Computed values

At the r2SCAN+rVV10 level, the rhombohedral Ga3PO7(11-20)/cubic Si(111) interface shows an ideal work of separation (W_sep) of 2.29 J/m² and a shortest interfacial contact distance of 1.62 Å.